Calculated properties

| Crystal | Space group | Functional | Specific isochoric heat capacity cv at T = 298 K [J/(g K)] |
|---|---|---|---|
| alpha-nickel molybdate | - | r²SCAN+U | 0.507 |
| La₄O₄Se₂S | No. 38 | DFT (r2SCAN) | 0.302 |
| lithium pyroarsenate | No. 2 | DFT (r2SCAN) | 0.780 |
| LaMn₃Cr₄O₁₂ | No. 204 | r²SCAN+U | 0.521 |
| NaLi₂AcBi₂ | No. 164 | r²SCAN+rVV10 | 0.206 |
| Ba₂Pt₃O₈ | No. 166 | DFT (r2SCAN) | 0.252 |
| In₂CrVO₆ | No. 146 | r²SCAN+U | 0.446 |
| Cs₂Co₃S₄ | No. 72 | DFT (r2SCAN) | 0.365 |
| Zn3WN4 | Pmn21 | DFT (r2SCAN) | 0.344 |
| C₁₈H₂₀CoN₄O₆ | No. 2 | r²SCAN+rVV10 | 1.02 |
| FeTa₂F₁₂ | No. 2 | r²SCAN+U+rVV10 | 0.473 |
| K6Na2MnW6O24·12H2O | R-3m | r²SCAN+U | 0.577 |
| Mg(H2SO4)2(HSO4)2 | P21/c | r²SCAN+rVV10 | 0.848 |
| CsGdS₂ | No. 166 | r²SCAN+rVV10 | 0.267 |
| Na3SbS3 | P213 | DFT (r2SCAN) | 0.574 |
| gallium arsenate | No. 20 | DFT (r2SCAN) | 0.505 |